Computed values

MnPd4CuGa2 in #123 by DFT (LDA) → total magnetic moment 0.00 μB/formula unit